cubic Ra2ScCmO6 in Fm-3m by r2SCAN -> formation energy per atom including spin-orbit coupling -3.069 eV per atom, total DOS at the Fermi energy calculated with SOC 0.28 per eV per atom